First-principles data

## niobium gallium carbide (Nb2GaC) (R-3m)
r²SCAN results
wavelength of the reflectance dip: 480 nm
reflectance at the dip: 48 %

## Mo3B (Cmcm)
r²SCAN results
wavelength of the reflectance dip: 420 nm
reflectance at the dip: 55 %

## Ca3Ru4Si4 (I-43m)
r²SCAN results
wavelength of the reflectance dip: 570 nm
reflectance at the dip: 37 %

## InTa2S6 (P-3m1)
r²SCAN results
wavelength of the reflectance dip: 660 nm
reflectance at the dip: 34 %

## Ca3Mg2Al7 (R-3m)
r²SCAN results
wavelength of the reflectance dip: 660 nm
reflectance at the dip: 62 %

## Heusler ScCu2Ga
r²SCAN results
wavelength of the reflectance dip: 420 nm
reflectance at the dip: 38 %

## YMgCuZn (F-43m)
r²SCAN results
wavelength of the reflectance dip: 510 nm
reflectance at the dip: 28 %

## Zr3Ni4Si2 (P-62m)
r²SCAN results
wavelength of the reflectance dip: 460 nm
reflectance at the dip: 45 %

## Mg2WB6 (P6/mmm)
r²SCAN results
wavelength of the reflectance dip: 620 nm
reflectance at the dip: 26 %

## InTi3Se6 (R-3)
r2SCAN+rVV10 results
wavelength of the reflectance dip: 520 nm
reflectance at the dip: 24 %

## lanthanum monobismuthide (LaBi) (Fm-3m)
r2SCAN+rVV10 results
wavelength of the reflectance dip: 650 nm
reflectance at the dip: 37 %

## SrLaAl (P63/mmc)
r²SCAN results
wavelength of the reflectance dip: 420 nm
reflectance at the dip: 46 %

## MgRh2Bi (I4/mmm)
r²SCAN results
wavelength of the reflectance dip: 510 nm
reflectance at the dip: 50 %

## CaZrAs (P4/nmm)
r²SCAN results
wavelength of the reflectance dip: 550 nm
reflectance at the dip: 30 %

## Y4Ag3Ga (R-3m)
r²SCAN results
wavelength of the reflectance dip: 460 nm
reflectance at the dip: 39 %

## BaSr4Al5Sn (P-6m2)
r²SCAN results
wavelength of the reflectance dip: 440 nm
reflectance at the dip: 48 %